When ScHf2Co3 [P4/mmm] is calculated with DFT (r2SCAN), the avg. Im ε_inter for λ from 800 to 2500 nm is 13. When Sc5AgZn4 [P4/mmm] is calculated with DFT (r2SCAN), the avg. Im ε_inter for λ from 800 to 2500 nm is 18. We ran DFT (r2SCAN) on ZrV2Al5 [I4/mmm] and found that its avg. Im ε_inter for λ from 800 to 2500 nm is 36. We ran DFT (r2SCAN) on Co2Pd [I4/mmm] and found that its avg. Im ε_inter for λ from 800 to 2500 nm is 44. When La2Pd4BiAs3 [P-4m2] is calculated with DFT (r2SCAN), the avg. Im ε_inter for λ from 800 to 2500 nm is 29. When Zr3SiN [Cmcm] is calculated with DFT (r2SCAN), the avg. Im ε_inter for λ from 800 to 2500 nm is 31. When ZnAs [Imm2] is calculated with DFT (r2SCAN), the avg. Im ε_inter for λ from 800 to 2500 nm is 7.2. When SrPd8Zn4 [I4/mmm] is calculated with DFT (r2SCAN), the avg. Im ε_inter for λ from 800 to 2500 nm is 32. When Y3In3Al2 [Cmcm] is calculated with DFT (r2SCAN), the avg. Im ε_inter for λ from 800 to 2500 nm is 33. When Ir3Te2Se6 [R-3] is calculated with DFT (r2SCAN), the avg. Im ε_inter for λ from 800 to 2500 nm is 5.8. When Ba2RuIrGe2 [P-4m2] is calculated with r2SCAN+rVV10, the avg. Im ε_inter for λ from 800 to 2500 nm is 16. When Ba2PdAgAl6 [R-3m] is calculated with DFT (r2SCAN), the avg. Im ε_inter for λ from 800 to 2500 nm is 31. When Mo2Zn9Ga3 [P-3m1] is calculated with DFT (r2SCAN), the avg. Im ε_inter for λ from 800 to 2500 nm is 12. We ran DFT (r2SCAN) on EuCu2Si2 [I4/mmm] and found that its avg. Im ε_inter for λ from 800 to 2500 nm is 35. When La6Co2Rh [P-31m] is calculated with r2SCAN+rVV10, the avg. Im ε_inter for λ from 800 to 2500 nm is 34. We ran DFT (r2SCAN) on Y2Ir [Pnma] and found that its avg. Im ε_inter for λ from 800 to 2500 nm is 28. When HfGaSn [Cmcm] is calculated with DFT (r2SCAN), the avg. Im ε_inter for λ from 800 to 2500 nm is 23. When ScPtGaGe [C2/m] is calculated with DFT (r2SCAN), the avg. Im ε_inter for λ from 800 to 2500 nm is 27. We ran DFT (r2SCAN) on Ba2Mg3GaSn4 [P-4m2] and found that its avg. Im ε_inter for λ from 800 to 2500 nm is 14. When Y6BiAs2Te3 [C2/m] is calculated with r2SCAN+rVV10, the avg. Im ε_inter for λ from 800 to 2500 nm is 15. We ran DFT (r2SCAN) on Sc3Sn4 [Cmcm] and found that its avg. Im ε_inter for λ from 800 to 2500 nm is 37. We ran DFT (r2SCAN) on Hf4Ru3Pd [Pmmm] and found that its avg. Im ε_inter for λ from 800 to 2500 nm is 30. We ran DFT (r2SCAN) on TiNi3 [P6_3/mmc] and found that its avg. Im ε_inter for λ from 800 to 2500 nm is 41. When Hf2NiN [Cmcm] is calculated with DFT (r2SCAN), the avg. Im ε_inter for λ from 800 to 2500 nm is 30.